Simulation summary

Te₂Se (R3m), at 0.5 GPa; rev-vdW-DF2; volume: 30.1 Å^3/atom
NiRh4Bi5 (P63/mmc); r2SCAN+rVV10; volume: 20.4 Å^3/atom
Ti₂Te₃ (Pbcn), double counting: fixed, bands: pbesol, kelvin: 600; PBEsol+DMFT at 600 K with a fixed double counting; magnetic-ion share of the DMFT DOS at the gap edge where that share is smaller (0 if gapless or if a wide band sets the gap): 0.00 %
CaCoSi₃ (Cmmm); r2SCAN; Re εr at 633 nm wavelength: 2.8; ε2 at 633 nm: 8.7
Ge₂P₂S₆ (Pc), mobile holes (h⁺); r2SCAN+SOC; maximum S²σ/τ at room temperature: 9.6 ×10¹⁰ W/(m K² s); maximum S²σ/τ at 600 K: 18 ×10¹⁰ W/(m K² s); maximum S²σ/τ at 900 K: 20 ×10¹⁰ W/(m K² s)
Ga₂O₃-In₂O₃-WO₃ glass (31.9 mol% WO₃ and 26.1 mol% In₂O₃, balance Ga₂O₃); r2SCAN+rVV10 (remark: a learned potential made the glass); dielectric constant (electronic part): 3.85; static dielectric constant: 14.2
CaSO₄ (R3m); DD-r2SCANH; DD-r2SCANH minimum direct gap minus fundamental gap: 0.00 eV
MoRh (P4/mmm), -2.4% biaxial strain in the (001) plane; MN12-SX; calculated bandgap: 0.00 eV; vs measured: unstrained MoRh (phase not stated): band gap 0 eV (a metal, no gap)
Nb2Ni2Al (Cmmm); r2SCAN; absorptive part ε2 of the interband dielectric function averaged from 800 to 2500 nm: 37
barylite-1O (BaBe₂Si₂O₇); r2SCAN; calculated direct band gap: 6.94 eV
CaY₂S₄ (Pnma), calcium-site lithium (Li_Ca), in the growth that favours it most; r2SCAN with HSE06 band edges (remark: further charges may be stable); midgap formation energy: 0.51 eV
BeCd2STe2 (I-4m2); LDA; θD from elastic constants: 228.1 K
La₀.₁₈₁₈Si₀.₁₈₁₈O₀.₆₃₆₄ glass, oxygen-site fluorine (F_O); HSE06 (remark: this method failed its lab check; a learned potential made the glass; the carrier often lies away from the defect); σ of ε(+1/0) − E_VBM over sites: 0.42 eV; σ of ε(0/-1) − E_VBM over sites: 0.58 eV; σ of ε(+1/-1) − E_VBM over sites: 0.44 eV
Y₄GeSe₂ (Cmcm); r2SCAN+rVV10; Y 4d orbital occupancy per atom: 2.1; mean energy of the filled yttrium 4d states measured from the Fermi level: -2.58 eV; Ge 4s orbital occupancy per atom: 1.4; mean energy of the filled germanium 4s states measured from the Fermi level: -8.45 eV; Ge 4p orbital occupancy per atom: 3.3; mean energy of the filled germanium 4p states measured from the Fermi level: -2.20 eV
CsLaP₄O₁₂ (P2₁); r2SCAN; La quadrupolar coupling constant CQ (absolute value): 45.5 MHz; highest zero-field quadrupole resonance frequency of the La nuclei: 9.01 MHz
rock-salt LuSe (Fm-3m), (100) surface, ending in LuSe over LuSe; r2SCAN; Lu surface-atom displacement along the outward normal, referenced to the slab center: -0.15 Å; Se surface-atom displacement along the outward normal, referenced to the slab center: 0.48 Å